According to PW91, FeB-type PtY (Pnma, No. 62) has a unit-cell volume (Z = 4) of 177.7 Å³.